Calculated properties

Compound	Symmetry	Method	Hole effective mass parallel to the layers [m_e]	Hole density-of-states effective mass [m_e]	300 K effective density of valence-band states N_V [cm^-3]	Energy separation to the next valence band of the same spin [eV]	Energy distance to the opposite-spin VBM [eV]
NpH₂F₄	P2/m	r²SCAN+rVV10	4.3	4.6	2.5e+20	0.14	2.75
Ce2ScI6	C2/m	r²SCAN+rVV10	4.0	5.5	3.2e+20	0.20	2.84